r²SCAN run on La2YAu3 (Cmmm) finished: D(EF) with spin-orbit interaction = 0.69 per eV per atom
GGA-PBEsol run on Ga2AgNaTe4 (I-4), -2.25% (001) biaxial strain finished: average volume per atom = 31.3 A^3/atom
r²SCAN run on Cs2AuAs (Cmcm) finished: average volume per atom = 37.1 A^3/atom
r2SCAN+rVV10 and HSE06 run on GdKGeS4 (P21) finished: largest longitudinal piezoelectric stress constant = 0.33 C m⁻², highest longitudinal piezoelectric charge constant d = 5.0 pC/N, largest shear piezoelectric strain coefficient = 8.6 pC/N, hydrostatic piezoelectric strain coefficient (magnitude) = 2.1 pC/N, effective g33 along the optimum direction = 50.8 mV m/N, maximum thickness-mode electromechanical coupling coefficient k_t² = 1.6 %
r²SCAN run on AlBP2 (P3m1) finished: lowest optical phonon frequency at Γ (imaginary shown as negative) = 88.28 cm-1
r²SCAN run on ZnMo (P21/m) finished: average volume per atom = 14.7 A^3/atom
r2SCAN+rVV10 run on ThSe(100) [Fm-3m] on Pb2O3(10-1) [P21/c] (remark: this method failed a lab check: work of separation) finished: interfacial work of separation = 3.63 J m⁻²
r2SCAN+rVV10 run on YTe2Se (Cmcm) finished: formation energy per atom = -1.25 eV/atom
r²SCAN run on columbite-type zinc metavanadate, at T = 300 K finished: phonon frequency at 50% of cumulative κ_lat (grain size 100 nm) = 83 cm-1, phonon frequency at 90% of cumulative κ_lat (grain size 100 nm) = 317 cm-1
r2SCAN+U run on Ti2VO6 (Pnnm) finished: hole mass along the a-axis = 4.2 m0, c-axis hole mass mh,c = 14 m0, hole effective mass along the b axis = 16 m0
r2SCAN+rVV10 run on Mg3Tl2Br8 (C2/m) finished: number of electrons in occupied 6s states per Tl atom = 2.0, centroid of the occupied Tl 6s PDOS (E_VBM = 0) = -3.39 eV, number of electrons in occupied 6p states per Tl atom = 0.8, number of electrons in occupied 4p states per Br atom = 5.6, centroid of the occupied Br 4p PDOS (E_VBM = 0) = -1.86 eV
r²SCAN run on PdAg4 (C2/m) finished: mean atoms-in-molecules (AIM) basin volume for Pd = 17.5 Å^3, mean atoms-in-molecules (AIM) basin volume for Ag = 16.7 Å^3
HSE run on Th(SO4)(TeO3) (P21/c) finished: theoretical minimum direct energy gap = 5.90 eV, bandgap calculated with spin–orbit coupling (SOC) = 5.82 eV, theoretical lowest direct energy gap with spin–orbit effects = 5.82 eV
r2SCAN with HSE06 band edges run on TaSi2/Si(111) metal-semiconductor junction, with Sn segregation (remark: this method failed its lab check) finished: n-type SBH = 0.43 eV, p-type SBH = 0.69 eV
r²SCAN run on ZrV4Mo (F-43m) finished: magnetic moment at the V site = 0.04 μ_B, magnetic moment at the Mo site = -0.03 μ_B
r2SCAN+rVV10 run on C15H15N3OS (P-1) finished: mean atoms-in-molecules (AIM) basin volume for C = 10.3 Å^3, mean atoms-in-molecules (AIM) basin volume for H = 5.5 Å^3, mean atoms-in-molecules (AIM) basin volume for O = 17.0 Å^3, mean atoms-in-molecules (AIM) basin volume for N = 12.7 Å^3, mean atoms-in-molecules (AIM) basin volume for S = 29.8 Å^3